CeCo3B2 (space group No. 191)
functional: r²SCAN
magnitude of CQ(B): 0.056 MHz
maximum boron nuclear quadrupole resonance (NQR) frequency: 0.032 MHz

Cs2NaYSb2 (space group Ibam)
functional: r²SCAN+rVV10
magnitude of CQ(Na): 1.66 MHz
maximum sodium nuclear quadrupole resonance (NQR) frequency: 0.949 MHz
Y-site Vzz: -4.81 ×10²¹ V/m²
asymmetry parameter of the electric field gradient at Y: 0.56
Sb-site Vzz: 9.99 ×10²¹ V/m²
asymmetry parameter of the electric field gradient at Sb: 0.24